cubic barium disilicide, uniaxially strained by +1% along [001]
functional: SevenNet-l3i5 (machine-learned potential)
minimum optical phonon frequency ω_min at the Γ point (imaginary modes negative): 51.44 cm^-1

tetragonal Al₆PdCa (P4/mmm, no. 123), (001) biaxial strain, ε_∥ = -2.4%, ε_⊥ = 0
functional: SG4
minimum optical phonon frequency ω_min at the Γ point (imaginary modes negative): 117.9 cm^-1

tetragonal HfGe₂SiO₈ (I4̄m2, no. 119)
functional: PET-OMat-S (machine-learned potential)
minimum optical phonon frequency ω_min at the Γ point (imaginary modes negative): 83.19 cm^-1

NaLiBe2Sb2 (P-3m1), +2.4% uniaxial strain along [11-20]
functional: DFT (r2SCAN)
minimum optical phonon frequency ω_min at the Γ point (imaginary modes negative): 37.34 cm^-1

trigonal V₂SiMoC₄ (P3m1, no. 156)
functional: DFT-PBEsol
minimum optical phonon frequency ω_min at the Γ point (imaginary modes negative): 83.74 cm^-1

monoclinic GaInCdSe₂Te₂ (C2, no. 5), 2 GPa
functional: DFT (r2SCAN)
minimum optical phonon frequency ω_min at the Γ point (imaginary modes negative): 49.00 cm^-1
average electronic part of the relative permittivity: 7.636
directionally averaged long-wavelength refractive index: 2.763

tetragonal Al₂ZnAuLa (I4̄m2, no. 119)
functional: DFT-PBEsol
minimum optical phonon frequency ω_min at the Γ point (imaginary modes negative): 45.20 cm^-1
phonon contribution to the basal-plane electrical resistivity at 300 K: 20.25 micro-ohm cm
c-axis resistivity due to electron-phonon scattering at 300 K: 17.16 micro-ohm cm
dimensionless electron–phonon coupling λ_el-ph: 0.416
electron mean free path at 300 K: 7.609 nm

trigonal V₃HfS₃Se₅ (P3m1, no. 156)
functional: r2SCAN+D3(BJ)
minimum optical phonon frequency ω_min at the Γ point (imaginary modes negative): -41.99 cm^-1

Pb3SnSeTe3 (P4/mmm), +3% biaxial strain in the (001) plane, other dimensions held
functional: DFT (LDA)
minimum optical phonon frequency ω_min at the Γ point (imaginary modes negative): -55.85 cm^-1

trigonal ZnYMgGe₂ (P3m1, no. 156)
functional: hybrid DFT (HSE06)
minimum optical phonon frequency ω_min at the Γ point (imaginary modes negative): 90.38 cm^-1

SnGe2SiO8 (P-4)
functional: DFT (r2SCAN)
minimum optical phonon frequency ω_min at the Γ point (imaginary modes negative): 32.02 cm^-1
average electronic part of the relative permittivity: 2.567
directionally averaged long-wavelength refractive index: 1.602
linear birefringence (e-ray index minus o-ray index): 0.034

ZnO (Pm-3n)
functional: DFT-PBEsol
minimum optical phonon frequency ω_min at the Γ point (imaginary modes negative): 87.47 cm^-1
orientation-averaged phonon thermal conductivity at 300 K: 16.88 W/(m K)
mean phonon thermal conductivity κ_ph at 300 K, excluding phonon-isotope scattering: 17.64 W/(m K)
experimental value: ZnO (P63mc): thermal conductivity = 0.6 W/(cm K)